DFT results

[MACE-MPA-0 (machine-learned potential)] Mg5ZnO6 (space group #65): unit cell volume = 233.6 Å³, number of atoms in the cell = 24
[SG4] TiNi6Bi (space group P4/mmm): unit cell volume = 98.85 Å³, number of atoms in the cell = 8
[PET-OMAD-S (machine-learned potential)] PbZnSSe (space group #10): unit cell volume = 180.5 Å³, number of formula units Z = 2, volume per atom = 22.56 Å³
[PET-OMat-S (machine-learned potential)] In2HgTe2 (space group P21/m): unit cell volume = 330.3 Å³, number of atoms in the cell = 10
[DFT (r2SCAN)] Ba2CrTaO6 (space group Fm-3m): unit cell volume = 522.8 Å³, number of formula units Z = 4
[PBEsol+D3] Mg2ZnHgSe4 (space group #8): unit cell volume = 407.4 Å³, number of atoms in the cell = 16
[DFT (r2SCAN)] Hf2Al (space group #63): unit cell volume (12 atoms) = 240.0 Å³
[DFT (r2SCAN)] GdNbSiN4 (space group #9): unit cell volume (Z = 4) = 410.8 Å³
[r²SCAN+U] Ca2V3O7 (space group P1): unit cell volume = 150.4 Å³, number of atoms in the cell = 12, volume per atom = 12.53 Å³
[DFT (r2SCAN)] CaBi4Cu3O12 (space group Im-3): unit cell volume = 529.2 Å³, number of atoms in the cell = 40, volume per atom = 13.23 Å³
[DFT (PBE)] Sc4Rh7Ge6 (space group #229): unit cell volume (Z = 2) = 546.4 Å³, volume per atom = 16.07 Å³
[DFT (r2SCAN)] LuBiO2 (space group #166): unit cell volume (hexagonal axes) = 210.9 Å³, number of atoms in the cell = 12
[r²SCAN+rVV10] HgZnTe2 (space group #72): unit cell volume (16 atoms) = 477.4 Å³
[hybrid DFT (HSE06)] Ru2Ga3 (space group #139): unit cell volume = 137.4 Å³, number of formula units Z = 2
[MACE-MPA-0 (machine-learned potential)] BaLaPd2P2 (space group #164): unit cell volume = 137.6 Å³, number of formula units Z = 1
[r²SCAN+rVV10] GeBi2Te4 (space group #166): unit cell volume (hexagonal axes) = 682.5 Å³, number of formula units Z = 3, volume per atom = 32.50 Å³
[hybrid DFT (HSE06)] VAlO3 (space group #11) (remark: not the ground state): unit cell volume = 108.1 Å³, number of formula units Z = 2
[PET-OMat-S (machine-learned potential)] V6Ga2C (space group #139): unit cell volume = 233.4 Å³, number of formula units Z = 2
[WC] TaNb2N3 (space group #123): unit cell volume = 75.48 Å³, number of atoms in the cell = 6
[DFT (r2SCAN)] LaRh2Sn2 (space group I4/mmm): unit cell volume (Z = 2) = 221.6 Å³, volume per atom = 22.16 Å³
[hybrid DFT (HSE06)] Ti2W2Co2CuPt (space group #69): unit cell volume (32 atoms) = 434.6 Å³
[PET-MAD-S 1.6 (machine-learned potential)] copper(II) selenide (space group #216): unit cell volume = 160.3 Å³, number of atoms in the cell = 8, volume per atom = 20.04 Å³
[DFT (r2SCAN)] Ba2WO5 (space group Pnma): unit cell volume (Z = 4) = 490.9 Å³, volume per atom = 15.34 Å³
[DFT (PBE)] tsumoite (bismuth monotelluride): unit cell volume (Z = 6) = 435.7 Å³, volume per atom = 36.31 Å³